monoclinic AsSe₂Sn₆Te₃ (space group C2/m) by r2SCAN+rVV10 → mean Bader basin volume (Sn) 24.2 Å³, mean Bader basin volume (As) 27.9 Å³, mean Bader basin volume (Te) 35.9 Å³, mean Bader basin volume (Se) 29.8 Å³